DFT results

formula & symmetry & theory & remark & result & measured \\
\hline
Ba1 Ge2 Sr3 & Pmc2$_1$ & r2SCAN meta-GGA & - & energy above the ground-state hull 4 meV per atom; cohesive energy (E$_{coh}$) 3.18 eV/atom; ρ 4.30 g/cm3 & - \\
KTbCr2O8 & P212121 & r2SCAN meta-GGA & 4f levels left out & energy above the ground-state hull 0.0 meV per atom; ρ 4.04 g/cm3 & - \\
RbPtIrO6 & P312 & r2SCAN meta-GGA & - & energy above the ground-state hull 43 meV per atom; cohesive energy (E$_{coh}$) 4.24 eV/atom; ρ 6.37 g/cm3; formation energy with SOC -0.876 eV/atom & - \\
Ba3Ga2Bi4 & C2/c & r2SCAN+rVV10 & - & energy above the ground-state hull 78 meV per atom; cohesive energy (E$_{coh}$) 3.28 eV/atom; ρ 6.79 g/cm3; formation energy with SOC -0.722 eV/atom & - \\
BaZr2O5 & C2/m & r2SCAN meta-GGA & - & energy above the ground-state hull 88 meV per atom; cohesive energy (E$_{coh}$) 7.02 eV/atom; ρ 5.44 g/cm3 & - \\
Br7 Pu3 Se1 & P3m1 & r2SCAN+rVV10 & - & energy above the ground-state hull 75 meV per atom; cohesive energy (E$_{coh}$) 4.06 eV/atom; ρ 5.81 g/cm3; formation energy with SOC -1.830 eV/atom & - \\
PrH2Br & R-3m & r2SCAN+rVV10 & 4f levels left out & energy above the ground-state hull 0.0 meV per atom; ρ 5.19 g/cm3 & - \\
Cr2 La1 O8 Rb1 & P4/nnc & r2SCAN meta-GGA & - & energy above the ground-state hull 0.0 meV per atom; cohesive energy (E$_{coh}$) 5.29 eV/atom; ρ 4.06 g/cm3 & - \\
Sr3Al2N4 & Pnna & r2SCAN meta-GGA & - & energy above the ground-state hull 0.0 meV per atom; cohesive energy (E$_{coh}$) 4.74 eV/atom; ρ 4.39 g/cm3 & Sr3Al2N4 (orthorhombic): density 4.38 g/cm³ (single crystal, calculated from lattice parameters) \\
C$_{13}$H$_{13}$ClN$_2$O & P$\bar{1}$ & r2SCAN+rVV10 & - & energy above the ground-state hull 134 meV per atom; cohesive energy (E$_{coh}$) 5.02 eV/atom; ρ 1.46 g/cm3 & - \\
I1 Lu1 O3 Ti1 & C2/m & r2SCAN+rVV10 & - & energy above the ground-state hull 19 meV per atom; cohesive energy (E$_{coh}$) 6.40 eV/atom; ρ 5.97 g/cm3; formation energy with SOC -3.141 eV/atom & - \\
manganese(III) metaphosphate (MnP$_3$O$_9$) & P2$_1$2$_1$2$_1$ & r2SCAN+U & - & energy above the ground-state hull 9 meV per atom; ρ 3.17 g/cm3 & - \\